DFT results

According to r²SCAN, Ti2LaBa3O9 [P-3m1] has an average Bader volume of Ba of 23.1 Å^3, an average Bader volume of La of 17.5 Å^3, an average Bader volume of Ti of 7.0 Å^3 and an average Bader volume of O of 14.0 Å^3.